Calculated properties

[r²SCAN+SOC] trigonal Bi2O2S (bismuth oxysulfide) in P-3m1: undoped Seebeck coefficient (a, 900 K) = -354 μV/K, undoped Seebeck coefficient (c, 900 K) = -324 μV/K
[r²SCAN+SOC] cubic Ta3Sb in Pm-3n (remark: The undoped crystal's own electrons and holes change the coefficient by 10 μV/K or more up to 10²¹ per cm³ at 300 K, up to 10²¹ at 600 K and up to 10²¹ at 900 K, and the second set's often at heavier doping and lower temperature too. Those values hang on the overlap, and on giving electrons and holes the same relaxation time. HSE06 gives these bands no gap): undoped Seebeck coefficient (300 K) = 6 μV/K, undoped Seebeck coefficient (600 K) = 13 μV/K, undoped Seebeck coefficient (900 K) = 14 μV/K
[r²SCAN+SOC] rhombohedral ordered Mg0.2Cd0.8Te in R3m: undoped Seebeck coefficient (a, 600 K) = -648 μV/K, undoped Seebeck coefficient (a, 900 K) = -448 μV/K